Computed values

orthorhombic vanadium iron boride VFeB₆ [Pmn2₁] by DFT (r2SCAN) → volume of the unit cell 236.8 Å³, number of formula units Z 4
orthorhombic intermetallic Fe₃Rh₄Ir [Pmma] by DFT (r2SCAN) → conventional cell volume 213.8 Å³, number of atoms in the cell 16